[PBEsol+DMFT] MoPdPt [Cmmm]: electronic heat capacity coefficient γ = 6.714 mJ/(mol K²)
[r2SCAN meta-GGA] Na2PdIn8 [P4/mmm]: energy above hull = 29 meV/atom, cohesive energy = 2.56 eV/atom, states at Fermi level = 0.34 per eV per atom, unenhanced Sommerfeld coefficient = 8.8 mJ/(mol K²), density = 6.71 g/cm³
[r2SCAN meta-GGA] Zr2TiNi3PdAs4 [#6]: energy above hull = 55 meV/atom, cohesive energy = 4.95 eV/atom, states at Fermi level = 0.21 per eV per atom, unenhanced Sommerfeld coefficient = 5.3 mJ/(mol K²), density = 7.59 g/cm³
[r2SCAN meta-GGA] Nb4CoGa [#124]: energy above hull = 32 meV/atom, cohesive energy = 5.75 eV/atom, states at Fermi level = 0.85 per eV per atom, unenhanced Sommerfeld coefficient = 12.06 mJ/(mol K²), density = 8.48 g/cm³
[r2SCAN meta-GGA] Sc2V4Si3C3 [#15]: energy above hull = 30 meV/atom, cohesive energy = 5.98 eV/atom, states at Fermi level = 0.63 per eV per atom, unenhanced Sommerfeld coefficient = 17.8 mJ/(mol K²), density = 4.65 g/cm³
[r2SCAN meta-GGA] AgInTe2 [R3m]: lowest optical phonon at the zone centre (negative if imaginary) = 26.22 cm⁻¹, mean linear thermal expansion coefficient at 300 K = 8.486 10⁻⁶/K, mean Grüneisen parameter at 300 K = 0.835, heat capacity at constant pressure at 300 K = 98.56 J/(mol K), entropy at 298.15 K = 194.84 J/(mol K) [lab value: AgInTe2 (I-42d): linear thermal expansion coefficient = 5.5 10⁻⁶/K]
[r2SCAN meta-GGA] Ca4PtN [#15]: energy above hull = 93 meV/atom, cohesive energy = 3.90 eV/atom, states at Fermi level = 0.40 per eV per atom, unenhanced Sommerfeld coefficient = 5.58 mJ/(mol K²), density = 4.15 g/cm³, formation energy with spin-orbit coupling = -0.747 eV/atom
[r2SCAN meta-GGA] Mg8Cu2In [#12]: energy above hull = 73 meV/atom, cohesive energy = 2.19 eV/atom, states at Fermi level = 0.38 per eV per atom, unenhanced Sommerfeld coefficient = 9.9 mJ/(mol K²), density = 3.17 g/cm³
[r2SCAN meta-GGA] Rb2GeSi3O9 [#176]: vibrational entropy (50 K) = 22 J/(mol K), vibrational entropy (100 K) = 75 J/(mol K), vibrational entropy (200 K) = 182 J/(mol K), vibrational entropy (298 K) = 270 J/(mol K), vibrational entropy (600 K) = 476 J/(mol K), vibrational entropy (1000 K) = 651 J/(mol K)
[r2SCAN meta-GGA] Ni50Al29Si9B12 glass (remark: a learned potential made the glass; some cells are partly ordered): states at Fermi level = 0.34 per eV per atom, bare Sommerfeld coefficient = 0.96 ×10⁻⁴ k_B/K per atom
[r2SCAN meta-GGA] Hf7S12 [#2]: energy above hull = 8 meV/atom, cohesive energy = 5.99 eV/atom, states at Fermi level = 0.30 per eV per atom, unenhanced Sommerfeld coefficient = 13.3 mJ/(mol K²), density = 6.70 g/cm³, formation energy with spin-orbit coupling = -1.774 eV/atom
[r2SCAN meta-GGA] VRh6Zn5 [#65]: energy above hull = 0.0 meV/atom, cohesive energy = 4.23 eV/atom, states at Fermi level = 0.44 per eV per atom, unenhanced Sommerfeld coefficient = 12.4 mJ/(mol K²), density = 10.37 g/cm³
[r2SCAN meta-GGA] Bi13O20 [#197]: vibrational entropy (50 K) = 155 J/(mol K), vibrational entropy (100 K) = 376 J/(mol K), vibrational entropy (200 K) = 733 J/(mol K), vibrational entropy (298 K) = 997 J/(mol K), vibrational entropy (600 K) = 1525 J/(mol K), vibrational entropy (1000 K) = 1934 J/(mol K)
[r2SCAN meta-GGA] Sc6CoRu [#139]: energy above hull = 33 meV/atom, cohesive energy = 4.63 eV/atom, states at Fermi level = 0.62 per eV per atom, unenhanced Sommerfeld coefficient = 11.76 mJ/(mol K²), density = 4.30 g/cm³
[r2SCAN meta-GGA] Ni6GeSi [P4/mmm]: energy above hull = 0.0 meV/atom, cohesive energy = 4.90 eV/atom, states at Fermi level = 0.52 per eV per atom, unenhanced Sommerfeld coefficient = 9.84 mJ/(mol K²), density = 8.78 g/cm³
[r2SCAN+rVV10] Li2PtBr5 [#63]: energy above hull = 58 meV/atom, cohesive energy = 3.09 eV/atom, states at Fermi level = 0.06 per eV per atom, unenhanced Sommerfeld coefficient = 1.12 mJ/(mol K²), density = 4.85 g/cm³, formation energy with spin-orbit coupling = -0.985 eV/atom
[r2SCAN meta-GGA] PdInGa2 [#63]: energy above hull = 39 meV/atom, cohesive energy = 3.37 eV/atom, states at Fermi level = 0.25 per eV per atom, unenhanced Sommerfeld coefficient = 2.40 mJ/(mol K²), density = 8.28 g/cm³
[r2SCAN meta-GGA] NaScP2S6 [#43]: isochoric heat capacity (50 K) = 54 J/(mol K), isochoric heat capacity (100 K) = 117 J/(mol K), isochoric heat capacity (200 K) = 183 J/(mol K), isochoric heat capacity (298 K) = 212 J/(mol K), isochoric heat capacity (600 K) = 238 J/(mol K), isochoric heat capacity (1000 K) = 245 J/(mol K)
[r2SCAN meta-GGA] Fe84.7Cu0.7Si2.8B7.8P3.8C0.2 glass (remark: a learned potential made the glass): vibrational entropy at 300 K = 3.22 k_B per atom, zero-point energy = 43.3 meV/atom
[r2SCAN meta-GGA] Nb5Al4 [#193]: energy above hull = 63 meV/atom, cohesive energy = 5.49 eV/atom, states at Fermi level = 0.52 per eV per atom, unenhanced Sommerfeld coefficient = 11.07 mJ/(mol K²), density = 6.24 g/cm³
[PBEsol+DMFT] Rh7In [#225]: electronic heat capacity coefficient γ = 25.432 mJ/(mol K²)
[r2SCAN, quasi-harmonic to first order, at constant pressure, with the electrons' part, if any] TaW3 [#71]: heat capacity at constant pressure at 300 K by r2SCAN = 96.4 J/(mol K)
[r2SCAN meta-GGA] CaYPd2Ga2 [P-3m1]: energy above hull = 43 meV/atom, cohesive energy = 4.16 eV/atom, states at Fermi level = 0.57 per eV per atom, unenhanced Sommerfeld coefficient = 8.10 mJ/(mol K²), density = 6.41 g/cm³
[PBEsol+DMFT] ZrTi5O6 [#189]: electronic heat capacity coefficient γ = 2.77 mJ/(mol K²)
[r2SCAN meta-GGA] orthorhombic Gd2TiO5: vibrational entropy (50 K) = 11.2 J/(mol K), vibrational entropy (100 K) = 41.6 J/(mol K), vibrational entropy (200 K) = 108.8 J/(mol K), vibrational entropy (298 K) = 164.8 J/(mol K), vibrational entropy (600 K) = 286.4 J/(mol K), vibrational entropy (1000 K) = 384.0 J/(mol K)
[PBEsol+DMFT] Rh2CoNi [C2/m]: electronic heat capacity coefficient γ = 52.44 mJ/(mol K²)
[r2SCAN meta-GGA] KN5 [#62]: vibrational entropy (50 K) = 21.0 J/(mol K), vibrational entropy (100 K) = 56.4 J/(mol K), vibrational entropy (200 K) = 103.2 J/(mol K), vibrational entropy (298 K) = 135.0 J/(mol K), vibrational entropy (600 K) = 207.0 J/(mol K), vibrational entropy (1000 K) = 272.4 J/(mol K)
[r2SCAN+rVV10] AlSe [#187]: isochoric heat capacity (50 K) = 13.4 J/(mol K), isochoric heat capacity (100 K) = 25.8 J/(mol K), isochoric heat capacity (200 K) = 39.6 J/(mol K), isochoric heat capacity (298 K) = 44.6 J/(mol K), isochoric heat capacity (600 K) = 48.4 J/(mol K), isochoric heat capacity (1000 K) = 49.4 J/(mol K)
[r2SCAN meta-GGA] Y5Zn2Bi [#140]: energy above hull = 0.0 meV/atom, cohesive energy = 3.74 eV/atom, states at Fermi level = 0.63 per eV per atom, unenhanced Sommerfeld coefficient = 11.92 mJ/(mol K²), density = 6.06 g/cm³, formation energy with spin-orbit coupling = -0.496 eV/atom
[PBEsol+DMFT] WIr2Co [#63]: electronic heat capacity coefficient γ = 11.104 mJ/(mol K²)
[r2SCAN, harmonic, at constant volume] HfZrC [#74]: harmonic heat capacity at 298 K by r2SCAN = 61.2 J/(mol K)
[r2SCAN meta-GGA] CaMn2B6 [#71]: energy above hull = 11 meV/atom, cohesive energy = 5.53 eV/atom, states at Fermi level = 0.22 per eV per atom, unenhanced Sommerfeld coefficient = 4.77 mJ/(mol K²), density = 4.30 g/cm³